1. La2CuGa7 (P4mm): r2SCAN (remark: metallic, and in good metals electrons carry most of the heat) B/G ratio 1.89, longitudinal wave speed c<sub>L</sub> 4.41 km/s, S-wave velocity V<sub>S</sub> 2.46 km/s, mean acoustic wave velocity 2.73 km/s, Debye temperature 301 K, κ<sub>min</sub> 0.71 W/m·K
2. ZnMg<sub>2</sub>SeS<sub>2</sub> (Cmc2<sub>1</sub>), nitrogen-on-sulfur substitution (NS): r²SCAN with HSE06 band edges emission linewidth at 300 K for electron capture by the 0 charge state 0.44 eV
3. CdI2-type HfTe<sub>2</sub>: r²SCAN+rVV10 vibrational free energy at 50 K 18 meV/atom, vibrational free energy at 100 K 11 meV/atom, vibrational free energy at 200 K -17 meV/atom, vibrational free energy at 298 K -58 meV/atom, vibrational free energy at 600 K -226 meV/atom, vibrational free energy at 1000 K -509 meV/atom
4. melt-quenched amorphous germanium-arsenic-tellurium-sulfur (7 at.% Ge, 7 at.% As, 43 at.% Te and 43 at.% S): r²SCAN+rVV10 (remark: a learned potential made the glass; this method failed its lab check; its conductivities tend to be low) Allen-Feldman thermal conductivity at 300 K 0.140 W/m·K, thermal diffusivity (300 K) 0.112 mm²/s